DFT results

- ordered CuAlTe0.5Se1.5 (space group #5), N at the Te position, at the defect's most favorable μ limit: r2SCAN with HSE06 band edges defect formation energy with E_F halfway between the VBM and CBM 2.12 eV